DFT results

Calculations on NaZn(BH4)3 in P21/c with r2SCAN yield a Vzz at the Na nucleus of -0.60 ×10²¹ V/m², a sodium electric field gradient (EFG) asymmetry parameter of 0.44, a magnitude of the Na quadrupole coupling constant of 1.51 MHz, a highest Na NQR frequency of 0.780 MHz, a Vzz at the Zn nucleus of 7.15 ×10²¹ V/m² and a zinc electric field gradient (EFG) asymmetry parameter of 0.33. With r2SCAN, we obtain for Nb12RhPt3 in Pmmm a B0 of 215 GPa.